Computed values

Task: estimate the DFT-PBEsol result for CoAg2Ni6Cu6 [Fmm2, no. 42].
Answer: mean atomic volume 11.6 Å3/atom

Q: What does r²SCAN shifted to the HSE06 gap give for HfZrIr2Sb2 [Pm, no. 6]?
A: The long-wavelength limit of the optical refractive index n∞ is 3.69, the ε_inf is 13.6, the RI at 589 nm is 4.35, the Δn(λ → ∞) is 0.001, the birefringence at a wavelength of 589 nm is 0.002 and the E_onset (direct absorption, α = 1/μm) is 2.07 eV.